Compound & Symmetry & Method & Unit cell volume (12 atoms) [Å³] & Volume per atom [Å³] \\
\hline
ZrTi3S8 & P2/m & r2SCAN+D3(BJ) & 247.6 & 20.63 \\